Simulation summary

crystal	space group	functional	remark	result
Sr₃Pt₂Ga₄	#12	DFT-r2SCAN	-	energy above hull 44 meV/atom; cohesive energy 3.89 eV/atom; states at Fermi level 0.60 per eV per atom; unenhanced Sommerfeld coefficient 12.60 mJ/(mol K²); density 6.99 g/cm³; formation energy with spin-orbit coupling -0.754 eV/atom
Zr₅In₃Ga	#193	DFT-r2SCAN	-	energy above hull 0.0 meV/atom; cohesive energy 4.76 eV/atom; states at Fermi level 0.70 per eV per atom; unenhanced Sommerfeld coefficient 14.76 mJ/(mol K²); density 7.38 g/cm³
ThCu₂	#191	DFT-r2SCAN	-	vibrational entropy (50 K) 19.5 J/(mol K); vibrational entropy (100 K) 52.2 J/(mol K); vibrational entropy (200 K) 97.5 J/(mol K); vibrational entropy (298 K) 126.0 J/(mol K); vibrational entropy (600 K) 177.3 J/(mol K); vibrational entropy (1000 K) 215.4 J/(mol K)
a-Zr₃₈O₃₄.₁N₂₇.₉	-	r²SCAN+rVV10	a learned potential made the glass	vibrational entropy at 300 K 2.27 k_B per atom; zero-point energy 68.2 meV/atom